Calculated properties

## Zr2VRu3Si3 in Amm2, orthorhombic
GGA-PBE results
remark: another spin order may be lower
net magnetic moment: 1.36 μB per formula unit

## Zn3In2F8 in C2/m, monoclinic
r²SCAN results
total magnetization per formula unit: 0.00 Bohr magnetons